Calculated properties

Formula & Space group & System & Functional & Direction-averaged surface stress (tensile positive) [N/m] \\
\hline
monoclinic Mn$_3$O(PO$_4$)$_3$ (100) & P2$_1$/m & outermost layer O, subsurface MnO$_2$ & DFT (r2SCAN) & 0.8 \\